Formula; Symmetry; Theory; Site-projected magnetic moment of V [μB]
Rh6Fe5V; P2/m, No. 10; r²SCAN; -1.63